DFT results

compound	symmetry	method	result
NiSc<sub>7</sub>I<sub>12</sub>	R-3	HSE	sizes of the largest moments within atomic spheres (Sc) 0.61 μB
Cu3Pt3Se8	R-3m	HSE	sizes of the largest moments within atomic spheres (Cu) 0.23 μB